Calculated properties

We ran r2SCAN+U on BaFe2(PO4)2 (P1) and found that its shear modulus is 41.9 GPa, its Young's modulus is 106 GPa, its Poisson ratio is 0.27, its density is 4.51 g/cm³, its hydrostatic bulk modulus is 65.7 GPa and its universal anisotropy index is 0.93.
We ran r²SCAN on InMoNb₆ (Pm3̄, no. 200) (remark: metallic, and in good metals electrons carry most of the heat) and found that its electronic thermal conductivity by Wiedemann Franz at 300 K is 13 W/(m K), its bulk over shear modulus is 2.73, its longitudinal sound speed is 5.54 km/s, its transverse sound speed is 2.75 km/s, its mean sound speed is 3.08 km/s, its Debye temperature is 350 K and its minimum lattice thermal conductivity is 0.89 W/(m K).
We ran r2SCAN+rVV10 with HSE06 band edges on Se-site As (As_Se) in Sb₄P₆Se₁₈ (P2₁/c, no. 14) (reduced coordinates (0.16, 0.65, 0.11), position 4e) and found that its emission width at 300 K (electron capture at charge 0) is 0.38 eV.
We ran r²SCAN on In₅Ag₂Y₄ (P2/m, no. 10) and found that its elastic constant (C46) is 2.1 GPa.
We ran r²SCAN on FeReP (Pnma, no. 62) and found that its bulk modulus is 313 GPa.
We ran r²SCAN on Fe₄ScB₄ (P4₂/n, no. 86) and found that its field gradient Vzz (Sc) is 7.23 ×10²¹ V/m², its field gradient's asymmetry (Sc) is 0.00, its quadrupole coupling size (Sc) is 38.5 MHz, its highest NQR line (Sc) is 8.25 MHz, its field gradient Vzz (Fe) is 5.22 ×10²¹ V/m² and its field gradient's asymmetry (Fe) is 0.52.
When holes in CaTiGeO5 (C2/c) is calculated with r2SCAN+SOC, the highest power factor over relaxation time (300 K) is 21 ×10¹⁰ W/(m K² s), the highest power factor over relaxation time (600 K) is 35 ×10¹⁰ W/(m K² s) and the highest power factor over relaxation time (900 K) is 38 ×10¹⁰ W/(m K² s).
We ran HSE on ordered CoSb₀.₅As₀.₅ (Pmma, no. 51) and found that its calculated band gap is 0.00 eV.
We ran r²SCAN on In₂Pd₂Sc (P3̄m1, no. 164) and found that its electrons per atom (filled shells, In 5p) is 2.2 and its band centre from the Fermi level (filled shells, In 5p) is -2.89 eV.
We ran r²SCAN on PtY₈Se₃S₄ (R3̄m, no. 166) and found that its mean Bader charge (Y) is 1.75 e, its mean Bader charge (Pt) is -2.52 e, its mean Bader charge (Se) is -1.57 e and its mean Bader charge (S) is -1.69 e.
We ran HSE06+SOC on positive charge carriers (holes) in ordered Mg₂Sn₀.₅Ge₀.₅ (R3̄m, no. 166) and found that its Seebeck coefficient at 300 K (doping 1e+18 per cm³) is 165 μV/K, its Seebeck coefficient at 300 K (doping 1e+19 per cm³) is 171 μV/K, its Seebeck coefficient at 300 K (doping 1e+20 per cm³) is 87 μV/K and its Seebeck coefficient at 300 K (doping 1e+21 per cm³) is 31 μV/K.
When A15 BiNb₃ is calculated with r²SCAN, the density is 10.56 g/cm³, the energy above competing phases is -5 meV/atom, the cohesive energy is 5.44 eV/atom and the states at Fermi level is 0.31 per eV per atom.
When GaAuO₂ (R3̄m, no. 166) is calculated with HSE, the energy of formation is -1.19 eV per atom.
When Fe(110) on top of ScAlN₂(110) [wurtzite (10-10)] is calculated with r2SCAN+rVV10 with HSE06 band edges (remark: this method failed a lab check: a barrier's change between two metals on one substrate), the electron barrier is 1.81 eV and the hole barrier is 2.40 eV.
We ran r²SCAN on GaMg₂AsN₄ (Pmn2₁, no. 31) and found that its lattice thermal conductivity along a at 300 K by the Boltzmann equation in r2SCAN is 66.68 W/(m K), its lattice thermal conductivity along b at 300 K by the Boltzmann equation in r2SCAN is 45.60 W/(m K), its lattice thermal conductivity along c at 300 K by the Boltzmann equation in r2SCAN is 65.06 W/(m K), its free path beyond which half of the heat is carried at 300 K by the Boltzmann equation in r2SCAN is 283.5 nm, its mean lattice thermal conductivity with one isotope of each element at 300 K by the Boltzmann equation in r2SCAN is 61.25 W/(m K) and its share of the heat-carrying phonons' scattering that is by four-phonon collisions at 300 K by the Boltzmann equation in r2SCAN is 2.1 %.
We ran r²SCAN on GaAu₃Zr₂ (Fmmm, no. 69) and found that its shear modulus is 54.0 GPa, its Young's modulus is 144 GPa, its Poisson ratio is 0.33, its density is 12.8 g/cm³, its hydrostatic bulk modulus is 140 GPa and its universal anisotropy index is 0.68.
When NaBa3IrO6 (R-3c) is calculated with HSE, the calculated band gap is 1.46 eV.
When B2SO6 (Ibam) (at 300 K) is calculated with r²SCAN, the cubic forces at classical thermal displacements percent of harmonic is 12, the four phonon percent of heat carrying phonons scattering is 14 and the tunnelling percent of conductivity is 8.
We ran HSE on Cu₃Pt₄Cr (C2/m, no. 12) (remark: doubtful: the average over energy may be far from the value at the Fermi level itself, and can even change the other way) and found that its spin polarisation near the Fermi level is 14.25 %.
When Ti₂ZrO₅ (C2/m, no. 12) is calculated with r2SCAN+U, the largest atomic moment is 0.64 μB and the magnetisation is 0.00 T.
We ran r²SCAN on the (20-21) surface of ThSi2 (P6/mmm) and found that its surface energy is 1.03 J/m².
We ran HSE on Mg2Pd2Al (Immm) (+0.5% uniaxial strain along [001]) and found that its lowest optical phonon at the zone centre (negative if imaginary) is 75.20 cm⁻¹.
We ran r²SCAN on Ag₂CuPd₂ (C2/c, no. 15) and found that its nearest neighbours (Pd–Pd) is 2.69 Å, its nearest neighbours (Pd–Cu) is 2.71 Å and its nearest neighbours (Cu–Ag) is 2.73 Å.
We ran r²SCAN on ordered YIn₀.₅Ga₁.₅ (Fmmm, no. 69) and found that its mean Bader basin volume (Y) is 17.5 Å³, its mean Bader basin volume (In) is 28.0 Å³ and its mean Bader basin volume (Ga) is 23.6 Å³.
We ran r²SCAN on IrPt₃O₈ (P6₃mc, no. 186) and found that its largest spin moment within a sphere is 0.34 μB, its mean spin splitting in the top 1 eV of filled states is 0.010 eV, its mean spin splitting in the bottom 1 eV of empty states is 0.00 eV and its best other order less best altermagnet is 5.1 meV per magnetic atom.
We ran r2SCAN+rVV10 on the CaS(100)/In₆S₇(101) interface and found that its work of separation is 0.484 J/m², its shortest distance across is 2.56 Å and its interface dipole is -0.775 eV.
We ran r²SCAN on PbMgOsO6 (P312) and found that its states at the Fermi level is 0.065 per eV per atom.
When ScIn₃ in contact with 6H-SiC(0001̄) is calculated with r2SCAN with HSE06 band edges (remark: this method failed its lab check), the electron barrier is 1.13 eV and the hole barrier is 1.78 eV.
We ran r²SCAN on Ag₃Pt₂Mg₄ (C2/m, no. 12) and found that its absorption of a small sphere in water (400 to 700 nm) is 28 μm²/μm³ and its absorption of a small sphere in water (700 to 1350 nm) is 1.9 μm²/μm³.
We ran r2SCAN+U, scaled to measurement on HfMg₂O₄ (P4₁22, no. 91) and found that its energy of Mn²⁺'s emission from r2SCAN+U is 2.55 eV.
We ran r2SCAN with HSE06 band edges on Ni vacancy in BaNiO2 (Cmcm) (remark: further charges may be stable) and found that its transition level above valence band (-1/-2) is 0.47 eV and its transition level below conduction band (-1/-2) is 2.21 eV.
We ran Boltzmann equation in r2SCAN on V₂Ta₂Mg₂O₉ (P3̄c1, no. 165) (temperature: 300) (remark: without scattering by spins) and found that its mean lattice thermal conductivity in r2SCAN at 300 K is 9.1 W/(m K), its lattice thermal conductivity in its worst direction at 300 K by the Boltzmann equation in r2SCAN is 8.91 W/(m K) and its ratio of the best direction's lattice thermal conductivity to the worst's at 300 K by the Boltzmann equation in r2SCAN is 1.02.